Sr3Mg2In3 (space group Immm)
functional: DFT-r2SCAN
width of hyperbolic range: 0.00 eV
mean interband ε2 from 800 to 2500 nm: 40

Y8NSe3S3 (space group R-3m)
functional: DFT-r2SCAN
width of hyperbolic range: 0.00 eV
mean interband ε2 from 800 to 2500 nm: 34

Ni2RuRh (space group I-4m2)
functional: DFT-r2SCAN
width of hyperbolic range: 0.00 eV
mean interband ε2 from 800 to 2500 nm: 86

Cu₂PdZn₃ (space group P4/mmm, tetragonal)
functional: DFT-r2SCAN
width of hyperbolic range: 0.00 eV
mean interband ε2 from 800 to 2500 nm: 26

HfNbMo14 (space group Cmmm)
functional: DFT-r2SCAN
width of hyperbolic range: 0.00 eV
mean interband ε2 from 800 to 2500 nm: 36

Mg₆SrZn₂ (space group P4/mmm, tetragonal)
functional: DFT-r2SCAN
width of hyperbolic range: 0.00 eV
mean interband ε2 from 800 to 2500 nm: 40

Mg₄Rh₅Zn (space group P4/mmm, tetragonal)
functional: DFT-r2SCAN
width of hyperbolic range: 0.00 eV
mean interband ε2 from 800 to 2500 nm: 17

LaNiIrGa2 (space group I-4m2)
functional: DFT-r2SCAN
width of hyperbolic range: 0.00 eV
mean interband ε2 from 800 to 2500 nm: 36